Computed values

AuScS2 (R3m) | r2SCAN (remark: signs depend on the cell's orientation) | SHG coefficient d33 -41.2 pm/V | SHG coefficient d31 -20.5 pm/V | SHG coefficient d22 2.85 pm/V
LaAl3(BO3)4 (R32) | r2SCAN (remark: signs depend on the cell's orientation) | SHG coefficient d11 1.68 pm/V
SrTa2V2O11 (Cm) | r2SCAN (remark: signs depend on the cell's orientation) | SHG coefficient d11 4.09 pm/V | SHG coefficient d12 1.32 pm/V | SHG coefficient d13 -1.13 pm/V | SHG coefficient d32 -0.74 pm/V | SHG coefficient d31 0.62 pm/V | SHG coefficient d33 -0.13 pm/V
BaB2S4 (Cc) | r2SCAN (remark: signs depend on the cell's orientation) | SHG coefficient d12 -8.20 pm/V | SHG coefficient d13 5.66 pm/V | SHG coefficient d31 -5.24 pm/V | SHG coefficient d33 4.58 pm/V | SHG coefficient d11 3.65 pm/V | SHG coefficient d32 -0.23 pm/V